Compound, Space group, System, Functional, Result
Rh3W, "P6_3/mmc, no. 194", -, DFT (r2SCAN), distance to the convex hull 0.0 meV atom⁻¹; cohesive energy Ec 6.35 eV per atom; density of states at the Fermi energy 0.77 per eV per atom; bare Sommerfeld coefficient 7.28 mJ/(mol K²); crystallographic density Dx 14.56 g cm⁻³; spin-orbit-corrected formation energy per atom -0.273 eV per atom
MoW2, "Cmmm, no. 65", -, PBEsol+DMFT, Sommerfeld coefficient 3.864 mJ/(mol K²)
WNiP, P-62m, -2.4% uniaxial strain along [0001], PBEsol+DMFT, Sommerfeld coefficient 5.901 mJ/(mol K²)
Ca2In3Pt2Zn, "Cm, no. 8", -, DFT (r2SCAN), distance to the convex hull 19 meV atom⁻¹; cohesive energy Ec 3.79 eV per atom; density of states at the Fermi energy 0.42 per eV per atom; bare Sommerfeld coefficient 7.92 mJ/(mol K²); crystallographic density Dx 8.39 g cm⁻³; spin-orbit-corrected formation energy per atom -0.756 eV per atom